Simulation summary

Compound & Symmetry & Functional & ω$_{LO}$,max [cm^-1] \\
\hline
GaScZnO$_{4}$ & No. 160 & r²SCAN & 696 \\
Fe$_{3}$BO$_{6}$ & No. 62 & r2SCAN+U and HSE06 & 1090 \\
α-LaSc$_{3}$B$_{4}$O$_{12}$ & - & r²SCAN & 1426 \\
Al$_{2}$CaSiO$_{6}$ & No. 9 & r²SCAN & 1091 \\
HfCu$_{2}$Ba$_{2}$Se$_{5}$ & No. 12 & r2SCAN and r2SCAN+rVV10 & 219 \\
monoclinic FeRuTe4 & P2/m, no. 10 & r²SCAN & 293 \\
BaMn$_{2}$O$_{9}$P$_{2}$ & No. 5 & r2SCAN+U and HSE06 & 1161 \\
NaVSe2 & R-3m & r2SCAN+U and HSE06 & 292 \\
Cd$_{2}$Ge$_{2}$AsP$_{3}$ & No. 5 & r²SCAN & 386 \\
Cd$_{2}$SeS & No. 122 & r2SCAN and r2SCAN+rVV10 & 290 \\
In$_{5}$AgSe$_{8}$ & No. 111 & r2SCAN and r2SCAN+rVV10 & 237 \\
MoBiO$_{4}$F & No. 12 & r²SCAN & 980 \\
CaAl2Te4 & P4/nbm & r2SCAN and r2SCAN+rVV10 & 373 \\
Na$_{3}$Y$_{3}$B$_{4}$O$_{12}$ & No. 186 & r²SCAN & 1409 \\
Y$_{2}$CaTe$_{4}$ & No. 10 & r2SCAN and r2SCAN+rVV10 & 220 \\
Mg2Al2Se5 & P-3m1 & r2SCAN and r2SCAN+rVV10 & 480 \\